First-principles data

- NiMn₂TiO₆ [#146]: r²SCAN+rVV10 net magnetization 0.0 μ_B/atom
- RbAlSe₂ [#122]: r2SCAN net magnetization 0.0 μ_B/atom
- BaMnSbF [#129]: r²SCAN+rVV10 net magnetization 0.0 μ_B/atom
- TlBiS₂ [#166]: r²SCAN+rVV10 net magnetization 0.0 μ_B/atom
- EuMnSbF [#129]: r2SCAN (remark: the magnetic order is undecided) net magnetization 0.0 μ_B/atom
- LaReOs₃As₁₂ [#148]: r2SCAN net magnetization 0.1 μ_B/atom
- MoPt2Si3 [Pmc21]: r2SCAN net magnetization 0.0 μ_B/atom
- Ac₂CCl₂ [#166]: r²SCAN+D4 net magnetization 0.0 μ_B/atom